When Mo2Rh3RuSi2 (I4mm) is calculated with PET-OMat-S (machine-learned potential) (remark: doubtful: the cell and its end members may not have kept one structure), the mixing energy relative to MoRu2Si and MoRh2Si in the P4/mmm structure is -18.50 meV/atom.